Simulation summary

When BaPd2O4 (space group I41/a, no. 88) is calculated with HSE, the sizes of the largest moments within atomic spheres (Pd) is 0.42 μB and the sizes of the largest moments within atomic spheres (O) is 0.25 μB.

When CuC2N3 (space group Cmcm, no. 63) ((010) in-plane biaxial strain of +2%) is calculated with HLE17, the computed band gap is 3.6 eV.

When a Na substitutional on Ca in Ba3Ca4H12Br2 (space group P-6, no. 174) is calculated with derived from HSE06, and from the study of a defect (r2SCAN, against HSE06's band edges), the distance of the dopant's acceptor level from the nearer band edge is 1.96 eV.

We ran r2SCAN+U+rVV10 on MoBr2Cl (space group Pmmn, no. 59) and found that its computed band gap is 3.2 eV.

Measurements on Sn on Si find a Schottky barrier for electrons of 0.58 eV (100 to 200 K, n-type, polycrystalline contact, (111) and (100) faces, C-V). We ran r2SCAN with HSE06 band edges on Sn in contact with Si(100) and found that its electron barrier is 0.66 eV and its hole barrier is 0.46 eV.

We ran rVV10 on C15 LuFe2 (space group Fd-3m, no. 227) and found that its volume is 15 Å³ per atom.

When Pb4Cu(SO4)2(OH)6 (space group P-1) is calculated with r2SCAN+U, the Curie Weiss temperature is 0.26 K.

We ran r2SCAN+rVV10 on KYCl4 (space group P2/c, no. 13) and found that its field gradient Vzz (K) is -0.80 ×10²¹ V/m², its field gradient's asymmetry (K) is 0.89, its quadrupole coupling size (K) is 1.17 MHz, its highest NQR line (K) is 0.659 MHz, its field gradient Vzz (Y) is 4.56 ×10²¹ V/m² and its field gradient's asymmetry (Y) is 0.79.

We ran r²SCAN on Sr2F5 (space group Ibam, no. 72) and found that its electrons per atom (filled shells, F 2p) is 5.6 and its band centre from the Fermi level (filled shells, F 2p) is -1.62 eV.

As measured, unstrained C (diamond, Fd-3m) has a highest zone-centre phonon of 1332 cm⁻¹ (single crystal, Raman). We ran r²SCAN on C (space group Fd-3m) (-1.5% biaxial strain in the (110) plane) (remark: without LO-TO splitting) and found that its highest zone-center phonon is 1381 cm⁻¹.

When SrHfTeO6 (space group P-31c, no. 163) (T = 600 K) is calculated with r²SCAN, the frequency below which heat is carried in 100 nm grains (50%) is 63 cm-1 and the frequency below which heat is carried in 100 nm grains (90%) is 176 cm-1.

We ran r²SCAN on CaLa2ZrO6 (space group P21/c, no. 14) and found that its magnetic moment is 0.0 μB per atom.

We ran r²SCAN on W3Al (space group Pm-3n) and found that its elastic constant (C11) is 543 GPa, its elastic constant (C12) is 130 GPa and its elastic constant (C44) is 128 GPa.

We ran r²SCAN on Mg4S3Te (space group R3m) and found that its lowest optical phonon at the zone centre (negative if imaginary) is 41.16 cm⁻¹.

When Sc2NbZn6 (space group P6/mmm, no. 191) is calculated with r²SCAN, the unscreened plasma energy of free electrons is 3.94 eV, the least unscreened plasma energy over polarisations is 3.28 eV, the lowest plasmon is 15.11 eV, the plasmonic quality −ε1/ε2 at 633 nm is 0.02, the sunlight absorbed by an opaque piece is 45 % and the daylight through a 10 nm film is 30 %.

We ran r2SCAN+rVV10 on Rb3Nb6SBr17 (space group C2/c, no. 15) and found that its band centre from the valence band top (filled shells, Br 4p) is -3.97 eV.

We ran r2SCAN+rVV10 on orthorhombic ZnGeN2(010) grown on orthorhombic AlGaN2(100) [wurtzite (11-20)] and found that its work of separation is 4.68 J/m², its shortest distance across is 1.86 Å and its interface dipole is 0.689 eV.

Experiment gives NaNCO (R3m) a refractive index of 1.627 (F5_1 type, at 589 nm, along c). We ran HSE06+BSE on NaNCO (space group R3m, no. 160) and found that its binding energy of the lowest direct exciton is 2.233 eV, its energy of the lowest bright exciton is 4.052 eV and its refractive index at 589 nm with excitons is 1.606.

When KNbS2 (space group P63/mmc, no. 194) is calculated with r2SCAN + spin-orbit coupling (remark: The undoped crystal's own electrons and holes change the coefficient by 10 μV/K or more up to 10¹⁸ per cm³ at 900 K, and the second set's often at heavier doping and lower temperature too. Those values hang on the gap, and on giving electrons and holes the same relaxation time. r2SCAN usually makes a gap too narrow. HSE06 gives these bands a gap of 1.29 eV), the undoped conductivity over relaxation time (a, 600 K) is 0.00069 ×10¹⁸ per Ω m s, the undoped conductivity over relaxation time (a, 900 K) is 0.030 ×10¹⁸ per Ω m s and the undoped conductivity over relaxation time (c, 600 K) is 0.00090 ×10¹⁸ per Ω m s.

We ran PBEsol+DMFT at 600 K with a fixed double counting, paramagnetic on Mn2AlSn3Si3 (space group I4mm) (double counting: fixed, bands: pbesol, kelvin: 600) and found that its paramagnet's gap by DMFT is 0.0 eV, its mass enhancement by DMFT is 1.16, its electronic heat capacity coefficient γ by DMFT, per formula unit is 11.5 mJ/(mol K²), its lasting local moment by DMFT is 0.21 μB and its largest instantaneous local moment along one axis by DMFT is 1.79 μB.

We ran r²SCAN on Na2Os4O7(SeO3)4 (space group P-1, no. 2) and found that its volume is 13 Å³ per atom.

When NaIn4I5 (space group I4/m) is calculated with r2SCAN+rVV10, the electron density of states mass is 0.92 m_e, the effective density of conduction states at 300 K is 2.2e+19 per cm³, the distance to the next conduction band is 0.49 eV, the hole mass is 0.60 m_e, the hole density of states mass is 2.1 m_e and the effective density of valence states at 300 K is 7.8e+19 per cm³.

When Ta13Nb2Tl (space group P4/nmm) is calculated with r²SCAN, the density is 15.30 g/cm³, the energy above competing phases is 48 meV/atom, the cohesive energy is 7.36 eV/atom and the states at Fermi level is 1.15 per eV per atom.

When the Cu vacancy in SrCuAs (space group P63/mmc, no. 194) is calculated with r2SCAN with HSE06 band edges, the transition level above valence band (0/-1) is 0.01 eV and the transition level below conduction band (0/-1) is 0.53 eV.